Ga4Se3S [P63mc], Se vacancy, site 2a at 0 0 0.36, in the growth that favours it most by r2SCAN+rVV10 with HSE06 band edges => formation energy in the 0 charge state with the Fermi level at the valence band maximum 1.52 eV, formation energy in the -1 charge state with the Fermi level at the valence band maximum 2.77 eV, formation energy in the -2 charge state with the Fermi level at the valence band maximum 4.24 eV